First-principles data

V2Co3Ga2 (R-3m, rhombohedral) by r2SCAN -> g(E_F) 0.37 per eV per atom
epsilon-TiO by r2SCAN+U -> g(E_F) 0.10 per eV per atom